Q: What does r2SCAN give for crystalline TcW on amorphous HfO2 with 4.5 O/nm² between them (remark: a learned potential made the glass)?
A: The vacuum work function of the separated metal slab is 5.357 eV and the work of adhesion W<sub>ad</sub> for rigid separation is 2.467 J/m2.

Q: What does r2SCAN give for a TaV electrode on amorphous HfSiO<sub>4</sub> (remark: a learned potential made the glass)?
A: The vacuum work function of the separated metal slab is 3.804 eV and the work of adhesion W<sub>ad</sub> for rigid separation is 2.496 J/m2.

Task: estimate the r2SCAN result for crystalline NbWC2 on amorphous ZrO2 with 2 O/nm² between them (remark: a learned potential made the glass).
Answer: vacuum work function of the separated metal slab 5.659 eV and work of adhesion W<sub>ad</sub> for rigid separation 3.211 J/m2

Task: estimate the r2SCAN result for MgPt on amorphous Al2O3 (remark: a learned potential made the glass).
Answer: vacuum work function of the separated metal slab 3.433 eV and work of adhesion W<sub>ad</sub> for rigid separation 1.952 J/m2